We ran r2SCAN+rVV10 with HSE06 band edges on a zirconium monovacancy (V(Zr)) in Cs2Ac2ZrSe6 (C2/m) (remark: further charges may be stable) and found that its unpaired electron count at charge +2 is 0.00, its unpaired electron count at charge 0 is 0.00, its unpaired electron count at charge -3 is 1 and its unpaired electron count at charge -4 is 0.00. We ran r2SCAN with HSE06 band edges on interstitial S in MgAl2S4 (Pnma) and found that its unpaired electron count at charge +2 is 0.00, its unpaired electron count at charge +1 is 1, its unpaired electron count at charge 0 is 0.00 and its unpaired electron count at charge -2 is 0.00. We ran r2SCAN with HSE06 band edges on sulfur substituting for fluorine (S(F)) in AgSbF6 (silver(I) hexafluoroantimonate) (Ia-3) (remark: further charges may be stable) and found that its unpaired electron count at charge +1 is 2, its unpaired electron count at charge 0 is 1 and its unpaired electron count at charge -1 is 0.00. We ran r2SCAN with HSE06 band edges on interstitial O in BaCl2·H2O (Pnma) and found that its unpaired electron count at charge +2 is 0.00, its unpaired electron count at charge +1 is 1, its unpaired electron count at charge 0 is 0.00 and its unpaired electron count at charge -2 is 0.00. When lithium substituting for magnesium (Li(Mg)) in spinel Y2MgSe4 is calculated with r2SCAN+rVV10 with HSE06 band edges (remark: further charges may be stable), the unpaired electron count at charge 0 is 1 and the unpaired electron count at charge -1 is 0.00. When a magnesium monovacancy (V(Mg)) in MgGe2O5 (P-1) is calculated with r2SCAN with HSE06 band edges, the unpaired electron count at charge -1 is 1 and the unpaired electron count at charge -2 is 0.00. We ran r2SCAN+rVV10 with HSE06 band edges on oxygen substituting for fluorine (O(F)) in C22H8F8 (P-1) (Wyck. 2i, x/a = 0.24, y/b = 0.8, z/c = 0.23) and found that its unpaired electron count at charge 0 is 1 and its unpaired electron count at charge -1 is 0.00. We ran r2SCAN with HSE06 band edges on carbon substituting for nitrogen (C(N)) in ordered In0.5Al0.5N (I-42d) and found that its unpaired electron count at charge +3 is 2, its unpaired electron count at charge +1 is 2, its unpaired electron count at charge 0 is 1 and its unpaired electron count at charge -1 is 0.00.